Q: What does HSE06 give for trigonal Cs3KMo2S8 (space group P-3m1, No. 164)?
A: The computed band gap is 2.57 eV.

Task: estimate the r2SCAN shifted to the HSE06 gap+SOC result for tetragonal Ba2AtBr3 (space group P-4m2, No. 115).
Answer: refractive index at long wavelengths 1.87, electronic permittivity 3.50, refractive index at 589 nm 1.92, birefringence at long wavelengths 0.006, birefringence at 589 nm 0.007 and Abbe number 25

Task: estimate the r2SCAN+rVV10 and r2SCAN result for Ba3As2P (space group P-62m).
Answer: largest shear thickness coupling k2 0.1 %, largest clamped film e31f 0.07 C/m² and largest harvesting figure 0.05 GPa

Task: estimate the r2SCAN result for GaSb(001) contacted by Ag.
Answer: interface energy 0.65 J/m²

Q: What does HSE06 give for trigonal SrCdO2 (space group P3_121, No. 152)?
A: The volume is 17.9 Å³ per atom.

Task: estimate the r2SCAN+rVV10 result for tetragonal RbKSnCl4 (space group I4mm, No. 107).
Answer: volume 34.4 Å³ per atom

Q: What does r2SCAN give for tetragonal GaTaO4 (space group I4_1md, No. 109)?
A: The electron Frohlich coupling is 2.52, the electron polaron binding is 203 meV, the electron polaron mass is 1.6 m_e, the hole Frohlich coupling is 3.44, the hole polaron binding is 281 meV and the hole polaron mass is 4.1 m_e.

Q: What does r2SCAN give for lanthanum incorporated on the strontium sublattice (La_Sr) in rhombohedral Sr2PtNiO6 (space group R-3, No. 148) (1 out of 6) (remark: doubtful: the cell isn't fully relaxed)?
A: The density of states within about 0.4 eV of the Fermi level is 0.612 states/eV per atom, the spin polarisation near the Fermi level is -43.61 %, the net spin moment of the cell is 10.72 μB and the largest spin moment on one atom is 1.752 μB.